Calculated properties

Within AMSET (r2SCAN's bands fitted to HSE06's, with spin-orbit coupling), CdSrO2 in R-3m (temperature: 600, bands: hse06, carriers: holes, doping: 21) is found to have a μ_h (AMSET, 600 K) of 2 cm²/(V s), an AMSET-calculated p-type mobility at 600 K along the axis with the second-highest mobility of 2 cm²/(V s), a polar optical phonon (POP) fraction of intrinsic hole scattering at 600 K of 96 %, an intrinsic hole–polar-phonon scattering rate at 600 K of 593.9 per ps, an AMSET hole mobility at p = 10²¹ cm⁻³ and 600 K of 8 cm²/(V s) and an AMSET conductivity σ at 600 K for p = 10²¹ cm⁻³ of 1314 S/cm.

SnBeCu2Te4 in I-4 was studied in AMSET without the carriers' screening of phonons (r2SCAN's bands fitted to HSE06's, with spin-orbit coupling), where its μ_h (AMSET, 600 K) equals 168 cm²/(V s), its AMSET thermopower at 600 K for 10¹⁹ cm⁻³ hole doping equals 343 μV/K, its AMSET-calculated p-type mobility at 600 K along the axis with the second-highest mobility equals 161 cm²/(V s), its intrinsic hole–polar-phonon scattering rate at 600 K equals 20.6 per ps, its polar optical phonon (POP) fraction of intrinsic hole scattering at 600 K equals 85 % and its p-type power factor anisotropy at 600 K (AMSET, best-axis peak over worst-axis value at the same doping) equals 1.0.

Within AMSET without the carriers' screening of phonons (r2SCAN's bands fitted to HSE06's, with spin-orbit coupling), pyrite-type CdSe2 (temperature: 600, bands: hse06, carriers: holes, doping: 19) is found to have a μ_h (AMSET, 600 K) of 21 cm²/(V s), an AMSET-calculated p-type mobility at 600 K along the axis with the second-highest mobility of 21 cm²/(V s), a polar optical phonon (POP) fraction of intrinsic hole scattering at 600 K of 97 %, an intrinsic hole–polar-phonon scattering rate at 600 K of 167.8 per ps, an AMSET-calculated mobility at 600 K for a hole concentration of 10¹⁹ cm⁻³ of 19 cm²/(V s) and a p-type conductivity at p = 10¹⁹ cm⁻³ and 600 K (AMSET) of 31 S/cm.